* YScN2 in R-3m, No. 166: r2SCAN with spin–orbit coupling (remark: The undoped crystal's own electrons and holes change the coefficient by 10 μV/K or more up to 10¹⁹ per cm³ at 600 K and up to 10¹⁹ at 900 K, and the second set's often at heavier doping and lower temperature too. Those values, of which some even have their sign reversed, hang on the gap, and on giving electrons and holes the same relaxation time. r2SCAN usually makes a gap too narrow. HSE06 gives these bands a gap of 0.94 eV) undoped a-axis Seebeck coefficient at 300 K -325 μV K⁻¹, undoped a-axis Seebeck coefficient at 600 K -167 μV K⁻¹, undoped a-axis Seebeck coefficient at 900 K -116 μV K⁻¹, Sc (undoped, 300 K) -318 μV K⁻¹, Sc (undoped, 600 K) -185 μV K⁻¹, Sc (undoped, 900 K) -133 μV K⁻¹
* Bi2S3 in R-3m: HSE06 with spin–orbit coupling undoped a-axis Seebeck coefficient at 300 K -600 μV K⁻¹, undoped a-axis Seebeck coefficient at 600 K -300 μV K⁻¹, undoped a-axis Seebeck coefficient at 900 K -212 μV K⁻¹, Sc (undoped, 600 K) 341 μV K⁻¹, Sc (undoped, 900 K) 401 μV K⁻¹
* α-PbO in P4/nmm: r2SCAN with spin–orbit coupling 900 K thermoelectric power (TEP) without doping -531 μV K⁻¹
* Bi4Te3Se3 in Cm: HSE06 with spin–orbit coupling Seebeck coeff. (intrinsic, 3rd most conductive direction, 300 K) 268 μV K⁻¹, Seebeck coeff. (intrinsic, 3rd most conductive direction, 600 K) 272 μV K⁻¹, Seebeck coeff. (intrinsic, 3rd most conductive direction, 900 K) 252 μV K⁻¹
* BiAsSe3 in P21/m, No. 11: r2SCAN with spin–orbit coupling (remark: The undoped crystal's own electrons and holes change the coefficient by 10 μV/K or more up to 10¹⁹ per cm³ at 600 K and up to 10²⁰ at 900 K, and the second set's often at heavier doping and lower temperature too. Those values hang on the gap, and on giving electrons and holes the same relaxation time. r2SCAN usually makes a gap too narrow. HSE06 gives these bands a gap of 0.67 eV) 300 K thermoelectric power (TEP) without doping -234 μV K⁻¹, 600 K thermoelectric power (TEP) without doping -37 μV K⁻¹
* YWB4 in Pbam, No. 55: r2SCAN with spin–orbit coupling (remark: The undoped crystal's own electrons and holes change the coefficient by 10 μV/K or more up to 10¹⁸ per cm³ at 300 K, up to 10¹⁹ at 600 K and up to 10²⁰ at 900 K, and the second set's often at heavier doping and lower temperature too. Those values, of which some even have their sign reversed, hang on the gap, and on giving electrons and holes the same relaxation time. r2SCAN usually makes a gap too narrow. HSE06 gives these bands a gap of 0.44 eV) Sc (undoped, 300 K) 266 μV K⁻¹, Sc (undoped, 600 K) 128 μV K⁻¹, Sc (undoped, 900 K) 53 μV K⁻¹
* InF2 in C2/c, No. 15: r2SCAN with spin–orbit coupling Seebeck coefficient along the maximum-conductivity direction at zero doping and T = 900 K 20 μV K⁻¹, intrinsic Seebeck coefficient along the second most conductive axis at 900 K -313 μV K⁻¹, Seebeck coeff. (intrinsic, 3rd most conductive direction, 900 K) -861 μV K⁻¹
* C8H5N4NaO4 in P-1, No. 2: r2SCAN with spin–orbit coupling (remark: The holes are so heavy that they may hop rather than move in bands, which the calculation assumes) 900 K thermoelectric power (TEP) without doping -452 μV K⁻¹
* Ag2CdSnTe4 in I-42m, No. 121: HSE06 with spin–orbit coupling 300 K thermoelectric power (TEP) without doping -456 μV K⁻¹, 600 K thermoelectric power (TEP) without doping -232 μV K⁻¹, 900 K thermoelectric power (TEP) without doping -148 μV K⁻¹
* NbSe2Cl2 in P-1: r2SCAN with spin–orbit coupling (remark: The undoped crystal's own electrons and holes change the coefficient by 10 μV/K or more up to 10¹⁸ per cm³ at 900 K, and the second set's often at heavier doping and lower temperature too. Those values hang on the gap, and on giving electrons and holes the same relaxation time. r2SCAN usually makes a gap too narrow. HSE06 gives these bands a gap of 1.87 eV) Seebeck coefficient along the maximum-conductivity direction at zero doping and T = 600 K -1035 μV K⁻¹, Seebeck coefficient along the maximum-conductivity direction at zero doping and T = 900 K -738 μV K⁻¹, intrinsic Seebeck coefficient along the second most conductive axis at 600 K 695 μV K⁻¹, intrinsic Seebeck coefficient along the second most conductive axis at 900 K 440 μV K⁻¹, Seebeck coeff. (intrinsic, 3rd most conductive direction, 600 K) 368 μV K⁻¹, Seebeck coeff. (intrinsic, 3rd most conductive direction, 900 K) 297 μV K⁻¹
* Bi5CuS8 in C2, No. 5: r2SCAN with spin–orbit coupling (remark: The undoped crystal's own electrons and holes change the coefficient by 10 μV/K or more up to 10²⁰ per cm³ at 300 K, up to 10²⁰ at 600 K and up to 10²¹ at 900 K, and the second set's often at heavier doping and lower temperature too. Those values, of which some even have their sign reversed, hang on the overlap, and on giving electrons and holes the same relaxation time. r2SCAN can close a real gap. HSE06 gives these bands a gap of 0.32 eV) Seebeck coeff. (intrinsic, 3rd most conductive direction, 300 K) 144 μV K⁻¹, Seebeck coeff. (intrinsic, 3rd most conductive direction, 600 K) 157 μV K⁻¹, Seebeck coeff. (intrinsic, 3rd most conductive direction, 900 K) 153 μV K⁻¹
* CaAgBi in P63/mmc, No. 194: r2SCAN with spin–orbit coupling (remark: The undoped crystal's own electrons and holes change the coefficient by 10 μV/K or more up to 10²⁰ per cm³ at 300 K, up to 10²⁰ at 600 K and up to 10²⁰ at 900 K, and the second set's often at heavier doping and lower temperature too. Those values, of which some even have their sign reversed, hang on the overlap, and on giving electrons and holes the same relaxation time. r2SCAN can close a real gap. HSE06 gives these bands no gap) 300 K thermoelectric power (TEP) without doping -39 μV K⁻¹, 600 K thermoelectric power (TEP) without doping -60 μV K⁻¹, 900 K thermoelectric power (TEP) without doping -72 μV K⁻¹
* Sc3InS6 in R3: r2SCAN with spin–orbit coupling undoped a-axis Seebeck coefficient at 900 K -350 μV K⁻¹, Sc (undoped, 900 K) 154 μV K⁻¹
* BaPt4As6 in C2/c, No. 15: r2SCAN with spin–orbit coupling (remark: The undoped crystal's own electrons and holes change the coefficient by 10 μV/K or more up to 10¹⁸ per cm³ at 600 K and up to 10¹⁹ at 900 K, and the second set's often at heavier doping and lower temperature too. Those values, of which some even have their sign reversed, hang on the gap, and on giving electrons and holes the same relaxation time. r2SCAN usually makes a gap too narrow. HSE06 gives these bands a gap of 0.64 eV) Seebeck coeff. (intrinsic, 3rd most conductive direction, 300 K) 278 μV K⁻¹, Seebeck coeff. (intrinsic, 3rd most conductive direction, 600 K) 142 μV K⁻¹, Seebeck coeff. (intrinsic, 3rd most conductive direction, 900 K) 65 μV K⁻¹
* indium(II) telluride in R3m, No. 160: r2SCAN with spin–orbit coupling (remark: The undoped crystal's own electrons and holes change the coefficient by 10 μV/K or more up to 10¹⁸ per cm³ at 900 K, and the second set's often at heavier doping and lower temperature too. Those values hang on the gap, and on giving electrons and holes the same relaxation time. r2SCAN usually makes a gap too narrow. HSE06 gives these bands a gap of 0.90 eV) 600 K thermoelectric power (TEP) without doping -19 μV K⁻¹, 900 K thermoelectric power (TEP) without doping -45 μV K⁻¹
* AuAlTe in C2/m, No. 12: r2SCAN with spin–orbit coupling (remark: The undoped crystal's own electrons and holes change the coefficient by 10 μV/K or more up to 10²⁰ per cm³ at 300 K, up to 10²⁰ at 600 K and up to 10²⁰ at 900 K, and the second set's often at heavier doping and lower temperature too. Those values, of which some even have their sign reversed, hang on the overlap, and on giving electrons and holes the same relaxation time. r2SCAN can close a real gap. HSE06 gives these bands no gap) 300 K thermoelectric power (TEP) without doping -8 μV K⁻¹, 600 K thermoelectric power (TEP) without doping -13 μV K⁻¹, 900 K thermoelectric power (TEP) without doping -13 μV K⁻¹
* Bi2Cu2O2TeS in P4mm, No. 99: r2SCAN with spin–orbit coupling (remark: The undoped crystal's own electrons and holes change the coefficient by 10 μV/K or more up to 10²⁰ per cm³ at 300 K, up to 10²⁰ at 600 K and up to 10²¹ at 900 K, and the second set's often at heavier doping and lower temperature too. Those values hang on the gap, and on giving electrons and holes the same relaxation time. r2SCAN usually makes a gap too narrow. HSE06 gives these bands a gap of 0.27 eV) 300 K thermoelectric power (TEP) without doping 37 μV K⁻¹, 600 K thermoelectric power (TEP) without doping 27 μV K⁻¹
* BiSbS3 in Pnma, No. 62: r2SCAN with spin–orbit coupling (remark: The undoped crystal's own electrons and holes change the coefficient by 10 μV/K or more up to 10¹⁸ per cm³ at 900 K, and the second set's often at heavier doping and lower temperature too. Those values hang on the gap, and on giving electrons and holes the same relaxation time. r2SCAN usually makes a gap too narrow. HSE06 gives these bands a gap of 1.39 eV) undoped a-axis Seebeck coefficient at 600 K -523 μV K⁻¹, undoped a-axis Seebeck coefficient at 900 K -342 μV K⁻¹, b-axis Seebeck coefficient αb (undoped, T = 600 K) -636 μV K⁻¹, b-axis Seebeck coefficient αb (undoped, T = 900 K) -434 μV K⁻¹
* Ag2Te4O11 in P-1, No. 2: r2SCAN with spin–orbit coupling (remark: The holes are so heavy that they may hop rather than move in bands, which the calculation assumes) 900 K thermoelectric power (TEP) without doping -917 μV K⁻¹
* calcium triphosphide in P-1, No. 2: HSE06 with spin–orbit coupling Seebeck coeff. (intrinsic, 3rd most conductive direction, 300 K) -528 μV K⁻¹, Seebeck coeff. (intrinsic, 3rd most conductive direction, 600 K) -303 μV K⁻¹, Seebeck coeff. (intrinsic, 3rd most conductive direction, 900 K) -219 μV K⁻¹
* ordered BeGe0.5Si0.5P2 in I-4, No. 82: r2SCAN with spin–orbit coupling 600 K thermoelectric power (TEP) without doping 40 μV K⁻¹, 900 K thermoelectric power (TEP) without doping 97 μV K⁻¹
* IrGa2 in Cmcm, No. 63: r2SCAN with spin–orbit coupling (remark: The undoped crystal's own electrons and holes change the coefficient by 10 μV/K or more up to 10²¹ per cm³ at 300 K, up to 10²¹ at 600 K and up to 10²¹ at 900 K, and the second set's often at heavier doping and lower temperature too. Those values hang on the overlap, and on giving electrons and holes the same relaxation time. HSE06 gives these bands no gap) undoped a-axis Seebeck coefficient at 300 K 0 μV K⁻¹, undoped a-axis Seebeck coefficient at 600 K 1 μV K⁻¹, undoped a-axis Seebeck coefficient at 900 K 3 μV K⁻¹, b-axis Seebeck coefficient αb (undoped, T = 300 K) 8 μV K⁻¹, b-axis Seebeck coefficient αb (undoped, T = 600 K) 16 μV K⁻¹, b-axis Seebeck coefficient αb (undoped, T = 900 K) 20 μV K⁻¹
* YAuSn in P63mc: r2SCAN with spin–orbit coupling (remark: The undoped crystal's own electrons and holes change the coefficient by 10 μV/K or more up to 10²⁰ per cm³ at 300 K, up to 10²⁰ at 600 K and up to 10²⁰ at 900 K, and the second set's often at heavier doping and lower temperature too. Those values, of which some even have their sign reversed, hang on the overlap, and on giving electrons and holes the same relaxation time. r2SCAN can close a real gap. HSE06 gives these bands no gap) 300 K thermoelectric power (TEP) without doping -17 μV K⁻¹, 600 K thermoelectric power (TEP) without doping -20 μV K⁻¹, 900 K thermoelectric power (TEP) without doping -18 μV K⁻¹
* anti-Ruddlesden-Popper Ba4Sb2O in I4/mmm, No. 139: HSE06 with spin–orbit coupling 600 K thermoelectric power (TEP) without doping -132 μV K⁻¹, 900 K thermoelectric power (TEP) without doping -141 μV K⁻¹
* LaBiOSe2 in P4/nmm, No. 129: HSE06 with spin–orbit coupling 300 K thermoelectric power (TEP) without doping -225 μV K⁻¹, 600 K thermoelectric power (TEP) without doping -121 μV K⁻¹, 900 K thermoelectric power (TEP) without doping -87 μV K⁻¹
* zinc(II) oxide in F-43m, No. 216: r2SCAN with spin–orbit coupling (remark: The undoped crystal's own electrons and holes change the coefficient by 10 μV/K or more up to 10¹⁸ per cm³ at 900 K, and the second set's often at heavier doping and lower temperature too. Those values hang on the gap, and on giving electrons and holes the same relaxation time. r2SCAN usually makes a gap too narrow. HSE06 gives these bands a gap of 2.39 eV) 600 K thermoelectric power (TEP) without doping -710 μV K⁻¹, 900 K thermoelectric power (TEP) without doping -447 μV K⁻¹
* Sr2Zn2Sb2O in P63/mmc, No. 194: HSE06 with spin–orbit coupling undoped a-axis Seebeck coefficient at 600 K 49 μV K⁻¹, undoped a-axis Seebeck coefficient at 900 K -36 μV K⁻¹
* ordered BaTe0.2Se0.8 in Immm, No. 71: r2SCAN with spin–orbit coupling undoped a-axis Seebeck coefficient at 900 K -656 μV K⁻¹, b-axis Seebeck coefficient αb (undoped, T = 900 K) -306 μV K⁻¹, Sc (undoped, 900 K) -975 μV K⁻¹
* Cu2HgSiSe4 in I-42m, No. 121: r2SCAN with spin–orbit coupling (remark: The undoped crystal's own electrons and holes change the coefficient by 10 μV/K or more up to 10¹⁸ per cm³ at 300 K, up to 10¹⁹ at 600 K and up to 10²⁰ at 900 K, and the second set's often at heavier doping and lower temperature too. Those values, of which some even have their sign reversed, hang on the gap, and on giving electrons and holes the same relaxation time. r2SCAN usually makes a gap too narrow. HSE06 gives these bands a gap of 0.88 eV) undoped a-axis Seebeck coefficient at 300 K -266 μV K⁻¹, undoped a-axis Seebeck coefficient at 600 K -135 μV K⁻¹, undoped a-axis Seebeck coefficient at 900 K -121 μV K⁻¹, Sc (undoped, 300 K) -257 μV K⁻¹, Sc (undoped, 600 K) -118 μV K⁻¹, Sc (undoped, 900 K) -75 μV K⁻¹
* MgZrN2 in R-3m: r2SCAN with spin–orbit coupling undoped a-axis Seebeck coefficient at 900 K -444 μV K⁻¹, Sc (undoped, 900 K) -289 μV K⁻¹
* WMoS4 in P-3m1: HSE06 with spin–orbit coupling undoped a-axis Seebeck coefficient at 900 K -99 μV K⁻¹
* Cu2ZnGeTe4 in I-4, No. 82: HSE06 with spin–orbit coupling undoped a-axis Seebeck coefficient at 300 K -126 μV K⁻¹, undoped a-axis Seebeck coefficient at 600 K -78 μV K⁻¹, undoped a-axis Seebeck coefficient at 900 K -54 μV K⁻¹, Sc (undoped, 300 K) -73 μV K⁻¹, Sc (undoped, 600 K) -4 μV K⁻¹, Sc (undoped, 900 K) 41 μV K⁻¹